* InMgBa in P4/nmm, #129: r²SCAN density of states at the Fermi energy 0.64 per eV per atom
* Hf$_{5}$Te$_{4}$ in I4/m, #87: optB88-vdW DOS within ~0.4 eV of E$_{F}$ 0.595 states/eV per atom
* CoRh$_{7}$ in Fm$\bar{3}$m, #225: HISS (remark: not the ground state) computed energy gap 0.00 eV
* Pt$_{4}$Sr$_{2}$P$_{3}$ in I$\bar{4}$m2, #119: r²SCAN absorption cross section per unit volume of a small sphere in water from 400 to 700 nm 18 μm²/μm³, absorption cross section per unit volume of a small sphere in water from 700 to 1350 nm 6.9 μm²/μm³
* BiIn$_{3}$Te in P2$_{1}$/m, #11: r2SCAN+rVV10 bulk modulus 23 GPa
* BiSnSr$_{2}$P in P2$_{1}$/m, #11, conduction electrons: HSE06+SOC maximum power factor divided by relaxation time at 300 K 6.0 ×10¹⁰ W/(m K² s), maximum power factor divided by relaxation time at 600 K 19 ×10¹⁰ W/(m K² s), maximum power factor divided by relaxation time at 900 K 30 ×10¹⁰ W/(m K² s)
* Mo2Mn3Fe in P63/mmc: r²SCAN bare Drude plasma energy 2.48 eV, energy of the lowest plasmon mode 10.13 eV, solar absorptance of an opaque sample 36 %, luminous transmittance of a 10 nm thick film 11 %, absorptive part ε$_{2}$ of the interband dielectric function averaged from 800 to 2500 nm 60
* zinc-blende InP in F-43m, N on P's site next to a vacancy of P: r²SCAN (+3/+1) level relative to the valence band maximum -0.02 eV, (+1/-1) level relative to the valence band maximum 0.72 eV
* ordered CdS$_{0.2}$Se$_{0.4}$Te$_{0.4}$ in R3m, #160: PBEsol C$_{44}$ 12.58 GPa, ν (Hill average) 0.361, longitudinal acoustic velocity (polycrystalline average) 3.456 km s⁻¹, aggregate shear-wave velocity V$_{S}$ 1.611 km s⁻¹, Debye temperature from elastic wave velocities 174.4 K
* TcWTi(131) slab in Cmcm, #63: r²SCAN work function φ 4.64 eV
* Ti$_{4}$CN$_{3}$ in Pm$\bar{3}$m, #221: PBEsol+DMFT at 600 K, paramagnetic DMFT quasiparticle mass enhancement m*/m$_{b}$ 1.20, Sommerfeld parameter γ per f.u. in dynamical mean-field theory (DMFT) 7.9 mJ/(mol K²), largest instantaneous local magnetic moment along one axis from DMFT 1.44 μ_B, largest persistent on-site moment along one axis in the paramagnetic DMFT solution 0.10 μ_B, band gap of the paramagnetic state from DMFT 0.0 eV
* Zn$_{2}$Ni$_{2}$La$_{3}$Si$_{4}$ in Immm, #71: r²SCAN worst-axis ρ$_{0λ}$ 33.7 ×10⁻¹⁶ Ω m²